Formula, Symmetry, System, Method, Remark, Result
ordered Ba0.5Sr0.5PdIn2, Amm2, -, r2SCAN, -, states at the Fermi level 0.39 per eV per atom
TaNb2W2, Cmcm, -, r2SCAN+rVV10, with spin-orbit coupling, energy above competing phases 31 meV/atom
(102) Ba4Zr3O10 surface, I4/mmm, "top layer ZrO2, then BaO, BaO, ZrO2 and BaO, from the bulk band edges", HSE06, -, surface electron affinity 0.6 eV
K2ReOCl5, Pnma, -, r2SCAN+rVV10, -, distance to the next valence band 0.00 eV
Ba3Sr4O7, Immm, -, r2SCAN, -, rms displacement along one axis at 0 K (Ba) 0.037 Å; rms displacement along one axis at 0 K (Sr) 0.041 Å; rms displacement along one axis at 0 K (O) 0.068 Å
Ti5Pt2C3, R-3m, -, r2SCAN, -, computed band gap with spin-orbit coupling 0.00 eV
K2EuCuCl6, I4/mmm, -, r2SCAN+rVV10, -, energy above hull 61 meV/atom; cohesive energy 3.62 eV/atom; density 3.08 g/cm³
InBi, P4/nmm, -, r2SCAN+D3(BJ), -, lowest optical phonon at the zone centre (negative if imaginary) 42.35 cm⁻¹
UO2(H2AsO4)2·H2O, C2/c, -, r2SCAN+rVV10, -, "electrons per atom (filled shells, U 6d) 1.7; band centre from the valence band top (filled shells, U 6d) -2.97 eV; electrons per atom (filled shells, U 5f) 2.6; band centre from the valence band top (filled shells, U 5f) -1.39 eV; electrons per atom (filled shells, H 1s) 0.3; band centre from the valence band top (filled shells, H 1s) -6.47 eV"
ordered Sr0.5Ca0.5, P4/mmm, -, r2SCAN, -, colour CIELAB (L*) 90; colour CIELAB (a*) -2; colour CIELAB (b*) 9; colour CIELAB (C*) 10
BaSrSn3, Cmcm, -, r2SCAN, -, quadrupole coupling size (Sr) 9.52 MHz; highest NQR line (Sr) 1.53 MHz
ZrRhIn, P-62m, -, r2SCAN, "metallic, and in good metals electrons carry most of the heat", electronic thermal conductivity by Wiedemann Franz at 300 K 5.1 W/(m K); bulk over shear modulus 4.66; longitudinal sound speed 4.35 km/s; transverse sound speed 1.78 km/s; mean sound speed 2.01 km/s; Debye temperature 225 K; minimum lattice thermal conductivity 0.62 W/(m K)